Computed values

Task: estimate the r2SCAN+U result for Sr3Mn2UO9 [P-3m1].
Answer: modulus of the Mn atomic spin moment with SO coupling 3.47 Bohr magnetons, modulus of the U atomic spin moment with SO coupling 0.15 Bohr magnetons and total spin mag. moment incl. SO coupling 7.98 μB per formula unit

Q: What does r2SCAN+rVV10 give for Cs2Rh2NpS6 [C2/m]?
A: The modulus of the Np atomic spin moment with SO coupling is 2.72 Bohr magnetons.

Q: What does DFT-r2SCAN give for Hf3Fe2Cu [P4/mmm]?
A: The modulus of the Fe atomic spin moment with SO coupling is 1.41 Bohr magnetons.

Q: What does DFT-r2SCAN give for LuCu6O8I [Fm-3m]?
A: The modulus of the Cu atomic spin moment with SO coupling is 0.45 Bohr magnetons and the total spin mag. moment incl. SO coupling is 3.99 μB per formula unit.

Q: What does DFT-r2SCAN give for La5Pt2O12 [C2/m]?
A: The modulus of the Pt atomic spin moment with SO coupling is 0.14 Bohr magnetons and the total spin mag. moment incl. SO coupling is 0.80 μB per formula unit.

Task: estimate the DFT-r2SCAN result for Yb5Ge4 [Pnma].
Answer: modulus of the Yb atomic spin moment with SO coupling 0.24 Bohr magnetons and total spin mag. moment incl. SO coupling 1.29 μB per formula unit

Q: What does r2SCAN+U+rVV10 give for Rb4NiSbCl12 [Cmmm]?
A: The modulus of the Ni atomic spin moment with SO coupling is 1.20 Bohr magnetons and the total spin mag. moment incl. SO coupling is 1.00 μB per formula unit.

Task: estimate the r2SCAN+rVV10 result for K3Bi3US8 [R-3m].
Answer: modulus of the U atomic spin moment with SO coupling 1.78 Bohr magnetons